RhCo2Ni2Al5 [P4/mmm, #123]; HISS; unit cell volume: 116.3 Å³; number of atoms in the cell: 10; volume per atom: 11.63 Å³
Ti5Mo3 [Pmm2]; r2SCAN; unit cell volume: 130.8 Å³; number of atoms in the cell: 8
BaPt3Ga2 [P6/mmm, #191]; r2SCAN; unit cell volume (Z = 1): 114.8 Å³; volume per atom: 19.13 Å³
alpha-PbO2-type GeO2 [Pbcn, #60]; PET-OMAD-S (machine-learned potential); unit cell volume (Z = 4): 110.7 Å³
H2HgF4 [C2/m, #12]; r2SCAN+D3(BJ); unit cell volume: 155.6 Å³; number of atoms in the cell: 14; volume per atom: 11.12 Å³
V4N2AsSb [P-6m2]; PBEsol; unit cell volume: 97.16 Å³; number of formula units Z: 1
Ga2Al2NAsP2 [Pm, #6]; PBE; unit cell volume (8 atoms): 151.9 Å³
CuIn2AsTe2 [I-4m2, #119]; r2SCAN+rVV10; unit cell volume: 351.1 Å³; number of formula units Z: 2; volume per atom: 29.26 Å³
Cu8Sn3MoSe4S8 [Cm, #8]; r2SCANh; unit cell volume: 992.6 Å³; number of atoms in the cell: 48
LiZn2ScO4 [Ama2, #40]; r2SCAN; unit cell volume (Z = 4): 385.0 Å³
ZrPd2Au [I4/mmm, #139]; OFR2; unit cell volume (8 atoms): 131.4 Å³
YAlO3 [P63cm]; r2SCAN; unit cell volume (30 atoms): 350.1 Å³
Zn3Sn2SiP6 [C2, #5]; HSE06; unit cell volume (Z = 2): 513.0 Å³
BiGaZrO5 [C2/c, #15]; r2SCAN; unit cell volume: 438.4 Å³; number of formula units Z: 4; volume per atom: 13.70 Å³
LaIrSiP [P4/nmm]; PBEsol; unit cell volume: 155.2 Å³; number of atoms in the cell: 8; volume per atom: 19.40 Å³
LaV3O9 [C2221, #20]; r2SCAN; unit cell volume (Z = 4): 840.8 Å³
RhOF [Pmn21, #31]; r2SCAN+U; unit cell volume: 66.78 Å³; number of formula units Z: 2
Pd3TeS3Se2 [P3m1, #156]; r2SCAN+D3(BJ); unit cell volume (Z = 1): 170.7 Å³; volume per atom: 18.97 Å³
Fe2Co2GaTe [P-6]; r2SCAN; unit cell volume: 287.8 Å³; number of formula units Z: 3
L10 NiPt [P4/mmm]; PBEsol; unit cell volume (2 atoms): 25.66 Å³; volume per atom: 12.83 Å³
CuZn [Fd-3m, #227]; r2SCAN+rVV10; unit cell volume (Z = 8): 198.2 Å³
Pb3ZrTi2O9 [P4/mmm, #123]; PBEsol; unit cell volume (Z = 1): 191.8 Å³; volume per atom: 12.79 Å³
Ba4MgAu [P21/m, #11]; r2SCAN; unit cell volume (12 atoms): 554.4 Å³
Sr2Bi3 [Immm, #71]; r2SCAN; unit cell volume (Z = 2): 357.2 Å³